r2SCANh run on NaNb₃O₅F₆ (space group P6₃22) (remark: without LO-TO splitting) finished: highest optical phonon frequency at Γ = 866 cm-1
r2SCAN run on CePt₃ (space group Pm3̄m) finished: PDOS(EF) of cerium 5d orbitals per eV per atom of Ce = 0.023, PDOS(EF) of cerium 4f orbitals per eV per atom of Ce = 1.91, PDOS(EF) of platinum 5d orbitals per eV per atom of Pt = 0.026
HSE06 run on wurtzite AlN (space group P6₃mc), substitutional Cr on the Al site (Cr_{Al}) finished: zero-phonon transition energy for electron capture by the q = +1 defect = 3.10 eV, E_rel (e⁻ capture at q = +1) = 0.91 eV, avg. phonon energy (e⁻ capture at q = +1) = 94 meV, lower limit of the Huang-Rhys parameter for electron capture at q = +1 = 9.7, classical barrier for electron capture by multiphonon emission at a center of charge +1 = 1.30 eV, emission peak energy for radiative electron capture in charge state +1 = 2.18 eV
HSE06 with spin–orbit coupling run on Li₂TiF₆ (space group P4₂/mnm), electron transport (remark: The electrons are so heavy that they may hop rather than move in bands, which the calculation assumes) finished: thermoelectric power at 900 K and a carrier density of 1e+18 cm⁻³ = -946 μV K⁻¹, thermoelectric power at 900 K and a carrier density of 1e+19 cm⁻³ = -748 μV K⁻¹, thermoelectric power at 900 K and a carrier density of 1e+20 cm⁻³ = -549 μV K⁻¹, thermoelectric power at 900 K and a carrier density of 1e+21 cm⁻³ = -350 μV K⁻¹
r2SCAN run on Y₃PdZn₈ (space group R3m) finished: hyperbolic window width = 0.00 eV, average imaginary part of the interband relative permittivity (800–2500 nm) = 47
r2SCAN run on Y3IrO (space group Cmcm) finished: density of states at the Fermi level with spin-orbit coupling = 0.57 per eV per atom, E_coh with spin-orbit coupling = 5.97 eV/atom
PBEsol run on Ag₂CuSbS₄ (space group I4̄2m) (remark: doubtful: the average over energy may be far from the value at the Fermi level itself, and can even change the other way) finished: near-Fermi-level density of states (DOS, window half-width ≈ 0.4 eV) = 0.278 states/eV per atom
r2SCAN run on BaMn2N3 (space group Cmcm) finished: magnetisation μ0M = 0.050 T, spin polarization at the Fermi level = 17 %